Task: estimate the vdW-DF-C09 result for HfZrN2 [P-6m2, #187].
Answer: unit-cell volume 46.96 Å³ and number of formula units Z 1